- Y3Rh3Ga8 (space group Immm): r2SCAN elastic constant (C44) 51.5 GPa, elastic constant (C55) 76.1 GPa, elastic constant (C66) 55.6 GPa
- ordered Ba1.5Ca0.5Pt (space group C2/m): r2SCAN+rVV10 elastic constant (C44) 7.7 GPa, elastic constant (C55) 7.3 GPa, elastic constant (C66) 9.8 GPa, elastic constant (C15) 3.6 GPa, elastic constant (C25) 2.2 GPa, elastic constant (C35) 7.0 GPa
- ScCo2SiB (space group I4mm): r2SCAN elastic constant (C11) 347 GPa, elastic constant (C12) 130 GPa, elastic constant (C13) 118 GPa, elastic constant (C33) 291 GPa, elastic constant (C44) 132 GPa, elastic constant (C66) 173 GPa
- RhPt3Sn4 (space group P2/m): r2SCAN elastic constant (C44) 25.7 GPa, elastic constant (C55) 70.6 GPa, elastic constant (C66) 72.3 GPa, elastic constant (C15) 0.0 GPa, elastic constant (C25) 1.8 GPa, elastic constant (C35) -1.1 GPa
- Y6RhP2Se3 (space group C2/m): r2SCAN elastic constant (C44) 71.0 GPa, elastic constant (C55) 40.1 GPa, elastic constant (C66) 41.0 GPa, elastic constant (C15) 11.9 GPa, elastic constant (C25) -5.8 GPa, elastic constant (C35) -4.2 GPa
- Ba4CoTaO8 (space group Cmmm): r2SCAN+U elastic constant (C44) 40.1 GPa, elastic constant (C55) 52.2 GPa, elastic constant (C66) 39.8 GPa
- W2Mo9 (space group C2/m): r2SCAN elastic constant (C46) -0.3 GPa
- La5NiSn2 (space group Pbam): r2SCAN elastic constant (C11) 56.5 GPa, elastic constant (C12) 30.9 GPa, elastic constant (C13) 44.5 GPa, elastic constant (C22) 75.3 GPa, elastic constant (C23) 42.2 GPa, elastic constant (C33) 92.5 GPa
- TlBi2Cl7 (space group P-1): r2SCAN+rVV10 elastic constant (C44) 9.4 GPa, elastic constant (C55) 9.2 GPa, elastic constant (C66) 8.3 GPa, elastic constant (C14) 0.0 GPa, elastic constant (C15) 0.4 GPa, elastic constant (C16) -0.1 GPa
- Ti4PS5 (space group C2/m): r2SCAN elastic constant (C44) 57.4 GPa, elastic constant (C55) 41.1 GPa, elastic constant (C66) 54.6 GPa, elastic constant (C15) 0.5 GPa, elastic constant (C25) -10.5 GPa, elastic constant (C35) -11.4 GPa
- YAgS2 (space group P3m1): r2SCAN elastic constant (C11) 111 GPa, elastic constant (C12) 46.2 GPa, elastic constant (C13) 46.2 GPa, elastic constant (C33) 96.0 GPa, elastic constant (C44) 5.8 GPa, elastic constant (C14) 0.5 GPa
- VPd6Cu (space group P4/mmm): r2SCAN elastic constant (C11) 231 GPa, elastic constant (C12) 162 GPa, elastic constant (C13) 156 GPa, elastic constant (C33) 228 GPa, elastic constant (C44) 94.5 GPa, elastic constant (C66) 100 GPa
- Ni3Cu2Al2 (space group C2/m): r2SCAN elastic constant (C44) 98.5 GPa, elastic constant (C55) 58.3 GPa, elastic constant (C66) 118 GPa, elastic constant (C15) -53.3 GPa, elastic constant (C25) 9.1 GPa, elastic constant (C35) 38.0 GPa
- Ti4RhAu (space group P4/mmm): r2SCAN elastic constant (C11) 267 GPa, elastic constant (C12) 91.1 GPa, elastic constant (C13) 130 GPa, elastic constant (C33) 186 GPa, elastic constant (C44) 93.8 GPa, elastic constant (C66) 60.8 GPa
- Ca3Zn2P4 (space group C2/m): r2SCAN elastic constant (C11) 133 GPa, elastic constant (C12) 28.4 GPa, elastic constant (C13) 31.1 GPa, elastic constant (C22) 129 GPa, elastic constant (C23) 43.9 GPa, elastic constant (C33) 122 GPa
- K2Ce(NO3)6 (space group P21/c): r2SCAN elastic constant (C46) -0.4 GPa
- VPd6Zn (space group P4/mmm): r2SCAN elastic constant (C11) 230 GPa, elastic constant (C12) 156 GPa, elastic constant (C13) 155 GPa, elastic constant (C33) 221 GPa, elastic constant (C44) 97.0 GPa, elastic constant (C66) 99.7 GPa
- SrLaMnSbO6 (space group Pc): r2SCAN+U and HSE06 elastic constant (C46) -0.1 GPa
- BaNiCuAl5 (space group Imm2): r2SCAN elastic constant (C11) 159 GPa, elastic constant (C12) 52.0 GPa, elastic constant (C13) 28.9 GPa, elastic constant (C22) 162 GPa, elastic constant (C23) 40.8 GPa, elastic constant (C33) 124 GPa
- Ge(SeO3)2 (space group Pa-3): r2SCAN elastic constant (C11) 93.7 GPa, elastic constant (C12) 47.3 GPa, elastic constant (C44) 67.3 GPa
- Cu3MnSe4 (space group P-43m): r2SCAN elastic constant (C11) 52.4 GPa, elastic constant (C12) 17.1 GPa, elastic constant (C44) 15.3 GPa
- Pd8Ge2As (space group C2/m): r2SCAN elastic constant (C11) 193 GPa, elastic constant (C12) 131 GPa, elastic constant (C13) 131 GPa, elastic constant (C22) 231 GPa, elastic constant (C23) 160 GPa, elastic constant (C33) 201 GPa
- La2Cu7Al12 (space group P-3): r2SCAN elastic constant (C15) 8.8 GPa
- Ba2ScGaS5 (space group Cmc21): r2SCAN+rVV10 elastic constant (C11) 107 GPa, elastic constant (C12) 29.2 GPa, elastic constant (C13) 35.1 GPa, elastic constant (C22) 66.3 GPa, elastic constant (C23) 39.6 GPa, elastic constant (C33) 71.0 GPa
- NiGa2TeO6 (space group C2/c): r2SCAN+U elastic constant (C44) 69.3 GPa, elastic constant (C55) 53.5 GPa, elastic constant (C66) 38.3 GPa, elastic constant (C15) -4.4 GPa, elastic constant (C25) 21.3 GPa, elastic constant (C35) 12.0 GPa
- Nb2W6Mo3 (space group C2/m): r2SCAN elastic constant (C44) 142 GPa, elastic constant (C55) 140 GPa, elastic constant (C66) 126 GPa, elastic constant (C15) 21.5 GPa, elastic constant (C25) -22.4 GPa, elastic constant (C35) 5.2 GPa
- Tl2MoO4 (space group C2): r2SCAN elastic constant (C11) 36.9 GPa, elastic constant (C12) 18.7 GPa, elastic constant (C13) 14.2 GPa, elastic constant (C22) 37.3 GPa, elastic constant (C23) 12.1 GPa, elastic constant (C33) 40.9 GPa
- C30H24Cl6N4O8Zn2 (space group P-1): r2SCAN+rVV10 elastic constant (C11) 30.3 GPa, elastic constant (C12) 12.6 GPa, elastic constant (C13) 8.6 GPa, elastic constant (C22) 24.2 GPa, elastic constant (C23) 8.7 GPa, elastic constant (C33) 19.5 GPa
- Yb2Cr2C3 (space group C2/m): r2SCAN elastic constant (C46) 16.3 GPa
- Nb2GaC (space group R-3m): r2SCAN elastic constant (C11) 315 GPa, elastic constant (C12) 96.6 GPa, elastic constant (C13) 123 GPa, elastic constant (C33) 269 GPa, elastic constant (C44) 57.3 GPa, elastic constant (C14) 15.5 GPa
- MnFe2Zn6 (space group C2/m): r2SCAN elastic constant (C44) 78.7 GPa, elastic constant (C55) 60.8 GPa, elastic constant (C66) 15.4 GPa, elastic constant (C15) -3.4 GPa, elastic constant (C25) -24.8 GPa, elastic constant (C35) 32.4 GPa
- InSn2Sb (space group I-42d): r2SCAN+rVV10 elastic constant (C11) 60.7 GPa, elastic constant (C12) 33.4 GPa, elastic constant (C13) 32.6 GPa, elastic constant (C33) 61.1 GPa, elastic constant (C44) 27.3 GPa, elastic constant (C66) 28.1 GPa